When GaMnAg₂O₄ (space group C2/m, no. 12) is calculated with DFT (r2SCAN), the unit cell volume is 194.2 Å³, the number of atoms in the cell is 16 and the volume per atom is 12.14 Å³.

When NbBiO₄ (space group I4₁/a, no. 88) is calculated with AM05, the conventional cell volume (24 atoms) is 320.7 Å³.